Calculated properties

Q: What does HSE06 give for K2AgFeF6 (space group R-3)?
A: The max. abs. magnetic moment per Fe atom (within atomic spheres) is 4.11 Bohr magnetons.

Q: What does PET-OMat-S (machine-learned potential) give for PtNi7 (space group Cmmm) (biaxially strained by +2.4% in the (001) plane)?
A: The E_strained − E_unstrained is 8.830 meV atom⁻¹ and the average of the two in-plane principal stresses (tension taken as positive) is 4.779 GPa.